Computed values

Calculations on amorphous P0.7Ga0.3O1.89N0.21 on 4H-SiC with r²SCAN (remark: a learned potential made the glass) yield an insulator density of 2.537 g/cm3 and a high-frequency dielectric constant of the insulator of 2.232.
Calculations on MgHgSe2 (space group Pmn2_1, orthorhombic) with r²SCAN+rVV10 yield a closest Mg–Se contact distance of 2.56 angstrom and a closest Hg–Se contact distance of 2.65 angstrom.
With r²SCAN, we obtain for Sc4Se3S (space group P-3m1, trigonal) a formation energy of -1.92 eV/atom.
With r²SCAN, we obtain for MgHf2Rh4Zn (space group R-3m) an elastic stiffness constant C11 of 295 GPa, an elastic stiffness constant C12 of 132 GPa, an elastic stiffness constant C13 of 127 GPa, an elastic stiffness constant C33 of 298 GPa, an elastic stiffness constant C44 of 76.4 GPa and an elastic stiffness constant C14 of -6.9 GPa.
With r²SCAN+U, we obtain for CaNi2(PO4)2 (space group C2/c, monoclinic) a total magnetic moment per atom of 0.00 μB per atom.
With r²SCAN+SOC, we obtain for Sr2GaSbP (space group P2_1/m, monoclinic) a calculated E_g of 0.00 eV.
Calculations on Nb2AuAl (space group I4/mmm) with r²SCAN yield an imaginary part of the interband dielectric function at 3 eV of 19 and an imaginary part of the interband dielectric function at 5 eV of 8.0.
Calculations on K2Sr3O4 (space group R-3m) with r²SCAN+rVV10 yield a K_0 of 35 GPa.